First-principles data

r²SCAN run on V2SiO7 [P63/m] finished: elastic constant (C11) = 91.8 GPa, elastic constant (C12) = -21.6 GPa, elastic constant (C13) = 27.8 GPa, elastic constant (C33) = 178 GPa, elastic constant (C44) = 23.0 GPa
r²SCAN run on Ag3Mg2O6Sb [No. 151] (remark: signs depend on the cell's orientation) finished: ions' part of the Pockels coefficient (r22) = 0.00 pm/V, ions' part of the Pockels coefficient (r41) = 0.00 pm/V
r²SCAN+rVV10 shifted to the HSE06 gap run on C6H16Cl4N2O4Pd [No. 2] finished: refractive index at 589 nm (at 37° from c) = 1.57, refractive index at 589 nm (at 44° from a) = 1.74, refractive index at 589 nm (at 41° from b) = 1.77
r²SCAN run on Yb3InC [Pm-3m] finished: wavelength (dip in reflectance) = 740 nm, reflectance (dip in reflectance) = 30 %
r²SCAN run on Al3Ga3Sc2 [No. 47] finished: shear modulus = 66.5 GPa, Young's modulus = 160 GPa, Poisson ratio = 0.20, density = 4.69 g/cm³, hydrostatic bulk modulus = 89.5 GPa, universal anisotropy index = 0.02
r²SCAN run on CuLi2O8W2(101) [No. 2], top layer O, then Li finished: surface energy = 0.6 J/m²
LDA (VWN) run on B2Co3Sc [No. 191] finished: calculated band gap = 0.0 eV
r²SCAN run on C2GaV3 [No. 194] finished: shear modulus = 152 GPa, Young's modulus = 370 GPa
a learned potential run on glassy silicon aluminum oxynitride (Al/(Si+Al) = 0.1, N/(N+O) = 0.35) finished: density = 2.623 g/cm³, number density = 78.722 atoms/nm³, mean coordination of the cations = 4.005
r²SCAN run on SrAl3 [P63/mmc] finished: states at the Fermi level per eV per atom of its element (Sr 4d) = 0.70, states at the Fermi level per eV per atom of its element (Al 3p) = 0.52
HSE run on Cl4InLiMn [No. 11] finished: calculated band gap = 4.4 eV
r²SCAN+rVV10 run on C11H13N5O5 [No. 1] finished: hole mass (at 4° from a) = 2.0 m_e, hole mass (at 8° from b) = 19 m_e
r²SCAN run on Ag6Ga5 [C2/m] finished: colour CIELAB (L*) = 92, colour CIELAB (a*) = 0.00, colour CIELAB (b*) = 1, colour CIELAB (C*) = 1
r²SCAN with HSE06 band edges run on beta-B2O3 [Cmc21], O vacancy, site 4a at 0 0.25 0.93 (remark: further charges may be stable) finished: transition level above valence band (+2/0) = 3.66 eV, transition level below conduction band (+2/0) = 6.98 eV, transition level above valence band (0/-1) = 7.03 eV, transition level below conduction band (0/-1) = 3.61 eV
r²SCAN+rVV10 shifted to the HSE06 gap run on Se4SrTl2Zr [No. 10] finished: refractive index at 589 nm (nearly perpendicular to the bc plane) = 3.22, refractive index at 589 nm (along b) = 3.39, refractive index at 589 nm (at 9° from c) = 4.31
GGA-PBEsol run on InLi5O4 [No. 10] finished: elastic Debye temperature = 620.4 K